First-principles data

According to DFT-r2SCAN, Co6PtRh (P-6m2) has a shear modulus of 80 GPa and an elastic modulus (E) of 215 GPa.
According to DFT-r2SCAN, IrLa2Ni (P21/m) has a density of states at the Fermi level with spin-orbit coupling of 0.58 per eV per atom and an atomization energy per atom with SOC of 5.21 eV per atom.
At the r2SCAN+U level, Na2V(SO4)F3 (P-1) shows a bulk modulus K of 53 GPa.
At the DFT-r2SCAN level, Al3NiPt2Zr3 (P-62m) shows a bulk modulus K of 161 GPa.
At the DFT-r2SCAN level, Ge3PPd4Sr2 (P-4m2) shows an unscreened Drude plasma frequency ħω_p of 4.49 eV, a lowest principal unscreened plasma frequency of 2.57 eV, a lowest plasmon energy ħω_pl of 12.44 eV, a −ε1/ε2 at 633 nm of 0.87, a solar absorptivity of the opaque material of 36 % and a light transmittance τv of a 10 nm layer of 42 %.
At the DFT-r2SCAN level, AlCCo2Fe (P4/mmm) shows a lowest zone-center optical phonon frequency (negative if imaginary) of 109.5 1/cm.
At the DFT-r2SCAN level, Al5Mn4Ni (P4/mmm) shows an E_form of -0.39 eV per atom.
At the spin-polarised G0W0 from HSE06 (with r2SCAN+U's spin-orbit coupling added) level, CuLiO2 (Fd-3m) (start: HSE06) shows a fundamental gap from one-shot GW on top of HSE06 including spin–orbit effects of 2.65 eV, a conduction-band-edge exchange splitting ΔEex (G₀W₀/HSE06 + SOC) of 4.15 eV and an offset of the lowest unoccupied d level above the conduction band edge from HSE06-based G₀W₀ including spin-orbit coupling of 0.00 eV.
At the DFT-r2SCAN level, Ta4AuHgC2 (P-6m2) shows a DOS within ~0.2 eV of EF of 0.384 states/eV per atom.
According to DFT-r2SCAN, TiNi8 (I4/mmm) (remark: metallic, and in good metals electrons carry most of the heat) has a bulk-to-shear modulus ratio of 2.12, a P-wave velocity VP of 6.31 km/s, a shear wave velocity of 3.40 km/s, an average sound velocity of 3.79 km/s, a Debye characteristic temperature of 509 K and a minimal lattice thermal conductivity (k_min) of 1.5 W m-1 K-1.
At the DFT-r2SCAN level, Be2H5K (C2) shows a theoretical electronic band gap of 5.10 eV.
At the r2SCAN with spin–orbit coupling level, CB electrons in Ga3O7V (R3m) (remark: The electrons are so heavy that they may hop rather than move in bands, which the calculation assumes) shows a Seebeck coefficient α for a doping density of 1e+18/cm³ at 600 K of -874 μV K⁻¹, a Seebeck coefficient α for a doping density of 1e+19/cm³ at 600 K of -676 μV K⁻¹, a Seebeck coefficient α for a doping density of 1e+20/cm³ at 600 K of -478 μV K⁻¹ and a Seebeck coefficient α for a doping density of 1e+21/cm³ at 600 K of -278 μV K⁻¹.
At the DFT-r2SCAN level, GaMn5V4 (P4/mmm) shows a stiffness coefficient c11 of 168 GPa, a stiffness coefficient c12 of 49.2 GPa, a stiffness coefficient c13 of 45.0 GPa, a stiffness coefficient c33 of 246 GPa, a stiffness coefficient c44 of 85.1 GPa and a stiffness coefficient c66 of 95.9 GPa.
According to r2SCAN+rVV10 shifted to the HSE06 gap, C20H22N2NiO10S2 (P-1) has a static refractive index n(0) of 1.76, an electronic dielectric constant of 3.09, an optical constant n at 589 nm of 1.81, a Δn (long-wavelength limit) of 0.365, a double refraction for 589 nm light of 0.417 and an Abbe number Vd of 20.
At the r2SCAN+U level, CoCs2O4Si (Cmc21) shows a ⟨V_Bader⟩(Cs) of 33.3 Å^3, a ⟨V_Bader⟩(Co) of 11.5 Å^3, a ⟨V_Bader⟩(Si) of 2.9 Å^3 and a ⟨V_Bader⟩(O) of 16.9 Å^3.
At the TASK level, Br2I2LiY (P2/m) shows a theoretical electronic band gap of 3.72 eV.
At the DFT-r2SCAN level, Mn2Pd8Sb (C2/m) shows a g(EF) of 0.35 per eV per atom.
At the DFT-r2SCAN level, Ag2Li2Sb2Sr (R-3m) shows a g(EF) of 0.078 per eV per atom.
At the DFT-r2SCAN level, CoNiTiZn (F-43m) shows a bulk modulus K of 171 GPa.
At the r2SCAN+rVV10 level, SrLa2As3 (P-3m1) (remark: metallic, and in good metals electrons carry most of the heat) shows a bulk-to-shear modulus ratio of 2.34, a P-wave velocity VP of 4.11 km/s, a shear wave velocity of 2.15 km/s, an average sound velocity of 2.40 km/s, a Debye characteristic temperature of 230 K and a minimal lattice thermal conductivity (k_min) of 0.48 W m-1 K-1.
According to DFT-r2SCAN, B2MgO7U (Pbcm) has a theoretical lowest direct bandgap including spin-orbit interaction of 2.30 eV.
At the DFT-r2SCAN level, CaRh3GaSn (P-6m2) shows an unscreened Drude plasma frequency ħω_p of 5.17 eV, a lowest principal unscreened plasma frequency of 2.88 eV, a lowest plasmon energy ħω_pl of 12.41 eV, a −ε1/ε2 at 633 nm of 0.38, a solar absorptivity of the opaque material of 37 % and a light transmittance τv of a 10 nm layer of 33 %.
According to DFT-r2SCAN, iridium(III) sulfide (Ir2S3) (R-3c) has an in-plane (ab) hole effective mass of 1.2 m_e and a mh* along c of 0.77 m_e.
According to r2SCAN+rVV10 with HSE06 band edges, K on Ba's site in BaTe (P63/mmc) (remark: further charges may be stable) has a (0/−1) thermodynamic transition level above the valence band edge of 0.10 eV and a (0/−1) thermodynamic transition level below the conduction band edge of 1.90 eV.
At the r2SCAN+rVV10 level, K3Ho3NpS8 (R-3m) shows an electron band mass of 4.30 m_e.
At the DFT-r2SCAN level, CuS4SbSn (Imma) shows a g(EF) of 0.19 per eV per atom.
According to r2SCAN+rVV10 with independent particles and HSE06's gap, MgP4Te (Pmn21) has a difference in optical absorption threshold between polarizations of 1.32 eV, an electronic contribution to the relative permittivity at the independent-particle level of 11.80, a theoretical maximum solar cell efficiency for a film 500 nm thick of 7.1 % and an optical absorption coefficient α at 589 nm of 9.34 per μm.
According to DFT-r2SCAN, K3NpO4(OH)2·2H2O (P21/c) (at 300 K) has a κL of 1.0 W m-1 K-1, an isotope-pure lattice thermal conductivity (LTC) of 1.0 W m-1 K-1, a κ_lat (grain size 100 nm) of 0.97 W m-1 K-1, a phonon thermal diffusivity of 0.48 mm²/s and a CV/V of 2.16 MJ/(m³ K).
According to DFT-r2SCAN, ScZr2NiCu2Al3 (Amm2) has an unscreened Drude plasma frequency ħω_p of 3.03 eV, a lowest principal unscreened plasma frequency of 2.64 eV, a lowest plasmon energy ħω_pl of 15.73 eV, a solar absorptivity of the opaque material of 44 %, a light transmittance τv of a 10 nm layer of 24 % and a width of the hyperbolic region of 0.00 eV.
According to DFT-r2SCAN, a neutral zirconium monovacancy (V_Zr) in Pt4Zr3 (R-3) (Zr-rich) has a formation energy without structural relaxation of 3.95 eV and a net magnetic moment change Δμ of 0.0 μ_B.
At the r2SCAN+U level, Gd5O12V2 (C2) shows a band gap pressure coefficient of -15.0 meV/GPa, a theoretical bandgap volume deformation potential αV of 2.29 eV, a d ln M/d ln V of 0.02 and a bulk modulus of 153 GPa.
According to DFT-r2SCAN, ScMgNiZn (F-43m) has a Sc 3d contribution to N(EF) in states per eV per Sc atom of 0.99, a Ni 3d contribution to N(EF) in states per eV per Ni atom of 0.54 and a Zn 3d contribution to N(EF) in states per eV per Zn atom of 0.013.